trigonal Co2Pt3Ni (space group P-3m1, #164) by EAM (force field) -> volume of the unit cell (Z = 2) 154.6 Å³
tetragonal Ba2PbGeO6 (space group P4/mmm, #123) by MACE-MPA-0 (machine-learned potential) -> volume of the unit cell (10 atoms) 144.8 Å³
tetragonal K2MnSnTe4 (space group I-42m, #121) by r²SCAN+rVV10 -> unit cell volume (Z = 2) 531.4 Å³
rhombohedral Y2PdSb2 (space group R3m, #160) by r²SCAN -> unit-cell volume (hexagonal axes, 15 atoms) 398.2 Å³, volume per atom 26.55 Å³